Calculated properties

* Ru₂YP₂ (I4/mmm): GGA-PBEsol conventional cell volume 152.5 Å³, number of formula units Z 2
* LuMnRuSi2 (I-4m2): r²SCAN conventional cell volume 157.8 Å³, number of formula units Z 2
* SnPt₇Pd₈F₄₈ (R-3): r²SCAN0 conventional cell volume (hexagonal axes) 2536 Å³, number of formula units Z 3
* BaCl2 (P-62m): r²SCAN conventional cell volume (9 atoms) 265.0 Å³
* PdCs₂Se₂ (Immm): HSE conventional cell volume 327.8 Å³, number of formula units Z 2, volume per atom 32.78 Å³
* Zr₂GeC MAX phase (P6₃/mmc): r²SCAN conventional cell volume (Z = 2) 132.5 Å³, volume per atom 16.56 Å³
* AgCa₂LiBr₆ (R3): PET-OMat-S (machine-learned potential) conventional cell volume (hexagonal axes) 890.0 Å³, number of atoms in the cell 30
* Ga₂NiO₄ (Imma): r²SCAN+U conventional cell volume 289.8 Å³, number of atoms in the cell 28
* TaSrF₇ (P2₁/m): r²SCAN conventional cell volume 235.6 Å³, number of atoms in the cell 18, volume per atom 13.09 Å³
* SnCrGe (I4mm): HSE conventional cell volume 95.56 Å³, number of atoms in the cell 6
* AlGaN₂ (Pmn2₁): r²SCAN conventional cell volume 87.29 Å³, number of formula units Z 2, volume per atom 10.91 Å³
* Sn₃PbIr₂Ge₂ (P2₁/c): r²SCAN conventional cell volume (32 atoms) 692.8 Å³
* Pd7Te (Fm-3m): optB88-vdW conventional cell volume (32 atoms) 514.8 Å³
* Ru2HfSi (P4/mmm): PET-OMAD-S (machine-learned potential) conventional cell volume (4 atoms) 57.31 Å³, volume per atom 14.33 Å³
* Sc2O3 (P-3m1): r²SCAN conventional cell volume (5 atoms) 55.40 Å³, volume per atom 11.08 Å³
* clinopyroxene MgGeO₃ (C2/c): rigid-ion Morse (force field) conventional cell volume 464.3 Å³, number of atoms in the cell 40
* Y2TiIn2 (Immm): SevenNet-l3i5 (machine-learned potential) conventional cell volume (Z = 2) 261.8 Å³
* TaNaCs₂Te₄ (P-1): r²SCAN+rVV10 conventional cell volume 687.4 Å³, number of atoms in the cell 16
* InEr₂Te (R-3m): r²SCAN conventional cell volume (hexagonal axes) 342.0 Å³, number of formula units Z 3
* KCrGeSe3 (P21/m): r²SCAN+rVV10 conventional cell volume (Z = 2) 299.6 Å³, volume per atom 24.97 Å³
* Tb₂SbSe (Pmmn): r²SCAN+rVV10 conventional cell volume (Z = 2) 213.1 Å³, volume per atom 26.64 Å³
* AlZn₂KO₄ (I-42m): r²SCAN conventional cell volume (Z = 2) 198.6 Å³
* Al₂GaCuAs₂S₂ (P-4m2): r²SCAN conventional cell volume (8 atoms) 163.7 Å³, volume per atom 20.46 Å³
* GdZrO4 (P-1): r²SCAN conventional cell volume (Z = 8) 592.3 Å³